Cr5Ir in P4/mmm (at 8 GPa) was studied in PBEsol+DMFT, where its electronic heat capacity coefficient γ equals 18.444 mJ/(mol K²).
trigonal WMnSrO6 in P312, #149 was studied in PET-OMat, harmonic, on a structure that the potential relaxed and DFT didn't, where its ratio of the lowest phonon gap's upper edge to its lower (1 if there is no gap) by a learned potential equals 1.08, its zero-point energy by a learned potential equals 67.7 meV per atom and its vibrational entropy at 298 K by a learned potential equals 180.0 J/(mol K).